Hf₄Zr₅ (I4/mmm) was studied in r2SCAN, where its imaginary part of the interband dielectric function at 3 eV equals 14 and its imaginary part of the interband dielectric function at 5 eV equals 8.4.